When Ca<sub>2</sub>CmO<sub>4</sub> (Pbam, orthorhombic) is calculated with r2SCAN meta-GGA, the calculated E<sub>gap</sub> with SO coupling is 0.62 eV. We ran r2SCANh on HgZn3Si4As8 (P-4) and found that its calculated E<sub>gap</sub> with SO coupling is 1.73 eV, its volumetric mass density is 5.23 g/cm3 and its energy above the convex hull of competing phases is 14 meV/atom. When CaAg<sub>9</sub>Bi<sub>2</sub> (R-3m, rhombohedral) is calculated with r2SCAN meta-GGA, the calculated E<sub>gap</sub> with SO coupling is 0.00 eV. When Y<sub>6</sub>Ag<sub>5</sub>Bi (Immm, orthorhombic) is calculated with r2SCAN meta-GGA, the calculated E<sub>gap</sub> with SO coupling is 0.00 eV. We ran HSE06 hybrid DFT on Ge2Te2S (Cmc21) and found that its calculated E<sub>gap</sub> with SO coupling is 0.00 eV. We ran r2SCAN meta-GGA on Y<sub>3</sub>Ir<sub>7</sub>B<sub>2</sub> (R-3m, rhombohedral) and found that its calculated E<sub>gap</sub> with SO coupling is 0.00 eV. We ran r2SCAN+rVV10 on CaMgSb<sub>2</sub> (Pnma, orthorhombic) and found that its calculated E<sub>gap</sub> with SO coupling is 0.00 eV. We ran r2SCAN meta-GGA on Ca<sub>3</sub>Au<sub>2</sub> (P4/mbm, tetragonal) and found that its calculated E<sub>gap</sub> with SO coupling is 0.00 eV. We ran r2SCAN+rVV10 on Ba6Pt2NBr3 (C2/m) and found that its calculated E<sub>gap</sub> with SO coupling is 0.00 eV. When a chemically disordered alloy of SrZr<sub>0.5</sub>Hf<sub>0.5</sub>O<sub>3</sub> (Pnma, orthorhombic) is calculated with HSE06 hybrid DFT, the calculated E<sub>gap</sub> with SO coupling is 5.62 eV and the calculated lowest direct bandgap is 5.65 eV. We ran HSE06 hybrid DFT on a random alloy of GeTe0.756Se0.244 (R3m) and found that its calculated E<sub>gap</sub> with SO coupling is 0.70 eV, its calculated lowest direct bandgap is 0.91 eV and its calculated bandgap bowing coefficient b is -0.19 eV. When LaMnOTe2 (C2/m) is calculated with r2SCAN meta-GGA, the calculated E<sub>gap</sub> with SO coupling is 0.00 eV. When orthorhombic Sr2Si (Pnma) (temperature: 900, carriers: electrons, doping: 19) is calculated with r2SCAN's bands with HSE06's correction to the gap (with spin-orbit coupling), the calculated E<sub>gap</sub> with SO coupling is 0.81 eV. We ran r2SCAN meta-GGA on double perovskite Sr<sub>2</sub>MnReO<sub>6</sub> and found that its calculated E<sub>gap</sub> with SO coupling is 0.00 eV. We ran r2SCAN meta-GGA on Mg<sub>3</sub>RhAu<sub>2</sub> (P4/mmm, tetragonal) and found that its calculated E<sub>gap</sub> with SO coupling is 0.00 eV. We ran r2SCAN meta-GGA on La<sub>2</sub>Co<sub>2</sub>SnGeC (Cm, monoclinic) and found that its calculated E<sub>gap</sub> with SO coupling is 0.00 eV. When CuSbF<sub>6</sub> (Fm-3m, cubic) is calculated with r2SCAN meta-GGA, the calculated E<sub>gap</sub> with SO coupling is 0.00 eV. We ran r2SCAN meta-GGA on NaAuIn<sub>2</sub> (Cmcm, orthorhombic) and found that its calculated E<sub>gap</sub> with SO coupling is 0.00 eV. We ran HSE06 hybrid DFT on TiTe<sub>3</sub> (Cmcm, orthorhombic) and found that its calculated E<sub>gap</sub> with SO coupling is 0.00 eV. We ran r2SCAN meta-GGA on Sc<sub>2</sub>Pt<sub>2</sub>In<sub>3</sub>Ge (Cm, monoclinic) and found that its calculated E<sub>gap</sub> with SO coupling is 0.00 eV. We ran r2SCAN meta-GGA on NbMo<sub>4</sub>Ir<sub>5</sub> (P4/mmm, tetragonal) and found that its calculated E<sub>gap</sub> with SO coupling is 0.00 eV. We ran HSE06 hybrid DFT on Na4ZnU3N8 (R-3m) and found that its calculated E<sub>gap</sub> with SO coupling is 2.12 eV. We ran r2SCAN meta-GGA on BaAg2Au4 (I4/mmm) and found that its calculated E<sub>gap</sub> with SO coupling is 0.00 eV. We ran r2SCAN meta-GGA on ScMgAu2Al2 (P-3m1) and found that its calculated E<sub>gap</sub> with SO coupling is 0.00 eV.